Simulation summary

crystal	symmetry	method	volume of the unit cell [Å³]	number of atoms in the cell	volume per atom [Å³]
Mg3Y2CuAu	Amm2	hybrid DFT (HSE06)	327.1	14	23.37